Computed values

* SrTh2PN5 (I4/mcm): DFT (r2SCAN) net spin moment 0.00 μB/atom
* TlVMoCl6 (P3m1): r2SCAN+U density 3.43 g/cm^3
* LuAgSe2 (001) (P212121), 13.4 Å thick film: DFT (r2SCAN) surface ionization potential 6.15 eV
* TlInCl2 (Pmmn): hybrid DFT (HSE06) calculated minimum vertical gap between the valence and conduction bands 2.38 eV